Simulation summary

* CaIn2P2 (R-3m, No. 166): HSE06 + spin-orbit coupling intrinsic thermopower at 600 K 68 uV/K, intrinsic thermopower at 900 K 45 uV/K
* FSbSe2Sr (P4/nmm, No. 129): r²SCAN + spin-orbit coupling (remark: The undoped crystal's own electrons and holes change the coefficient by 10 μV/K or more up to 10¹⁹ per cm³ at 300 K, up to 10¹⁹ at 600 K and up to 10²⁰ at 900 K, and the second set's often at heavier doping and lower temperature too. Those values, of which some even have their sign reversed, hang on the gap, and on giving electrons and holes the same relaxation time. r2SCAN usually makes a gap too narrow. HSE06 gives these bands a gap of 0.06 eV) intrinsic thermopower at 300 K 21 uV/K, intrinsic thermopower at 600 K 1 uV/K, intrinsic thermopower at 900 K -34 uV/K